First-principles data

| Crystal | Space group | System | Method | Result |
|---|---|---|---|---|
| Mo3Ag | Pm-3m | - | MACE-MPA-0 (machine-learned potential) | lowest Γ-point phonon frequency excluding acoustic modes (imaginary reported as negative) 116.6 cm⁻¹ |
| 3R-MoSSe | R3m | sheet, 4 layers | PBE+D3(BJ) | cleavage energy Ecl 0.65 J/m2 |
| HfSiC2 | P3m1 | in the TiSiC2 lattice | GLLB-SC | theoretical lowest direct band-gap energy E_dir 2.359 eV |
| half-Heusler MgPtSb | - | - | DFT (r2SCAN) | optical transmission window width above the lowest-energy plasmon 0.00 eV; bandwidth of hyperbolic dispersion 0.00 eV; chroma √(a*² + b*²) 36; CIELAB L* 55; a* 36; b* (yellowness/blueness) -4 |